Simulation summary

We ran r2SCAN on the barium nickel nitride Ba₂NiN₂ in I4/mmm and found that its net magnetization is 0.40 μB/atom.
We ran r2SCAN on AlB4O7(OH) in Pmmn and found that its cell volume per atom is 6.9 Å³/atom.
When Mn7Ni in Pmmm is calculated with PBEsol+DMFT, the largest long-lived d-shell local moment in the paramagnetic state is 0.822 μ_B, the largest instantaneous d-electron local moment is 2.212 μ_B and the m*/m_band is 1.885.
We ran r²SCAN + spin-orbit coupling on electrons in CaV2O6 in C2/m (remark: The electrons are so heavy that they may hop rather than move in bands, which the calculation assumes) and found that its maximum power factor per unit relaxation time (PF/τ) at room temperature is 18 ×10¹⁰ W/(m K² s), its maximum power factor per unit relaxation time (PF/τ) at 600 K is 24 ×10¹⁰ W/(m K² s) and its maximum power factor per unit relaxation time (PF/τ) at 900 K is 23 ×10¹⁰ W/(m K² s).